We ran r2SCAN on AgAsSe2 in R-3m and found that its crystal density is 6.59 g cm⁻³, its E_hull (compound itself excluded from the hull) is 69 meV per atom and its E_coh is 2.78 eV per atom. We ran PBEsol on Al2BP3 in Imm2 and found that its crystal density is 2.546 g cm⁻³, its ⟨d_NN⟩ is 2.113 Å, its a is 3.584 Å, its length of lattice vector b is 10.94 Å, its lattice parameter c is 5.249 Å and its mean bond length at the B site for 4-fold coordination is 2.033 Å.